Computed values

MnFe3(PO4)4 (Pc, no. 7) / r2SCAN+U / total spin moment 0.00 μB per formula unit
Ti4Fe3Co (R-3m, no. 166) / r2SCAN / total spin moment 1.14 μB per formula unit
Na2CaPuF8 (I-4m2, no. 119) / r2SCAN / total spin moment 4.00 μB per formula unit
KYbSe2 (R-3m, no. 166) / r2SCAN+rVV10 / total spin moment 0.00 μB per formula unit
RbTaWO6 (P41, no. 76) / r2SCAN / total spin moment 0.00 μB per formula unit
Co2Ni7 (P-31m, no. 162) / OFR2 / total spin moment 7.94 μB per formula unit
SrTi7Co16Ge8 (Fm-3m, no. 225) / r2SCAN / total spin moment 14.00 μB per formula unit
RbBaAs (P63/mmc) / r2SCAN+rVV10 / total spin moment 0.00 μB per formula unit
LiAlSe2 (Pna21, no. 33) / r2SCAN / total spin moment 0.00 μB per formula unit
MoRhNi (P63/mmc) / HSE06 (remark: another spin order may be lower) / total spin moment 1.56 μB per formula unit
MnMoGa2 (P21/m) / PBE (remark: another spin order may be lower) / total spin moment 2.38 μB per formula unit
Ba2NiO3F (P4/nmm, no. 129) / r2SCAN (remark: another spin order may be lower) / total spin moment 1.00 μB per formula unit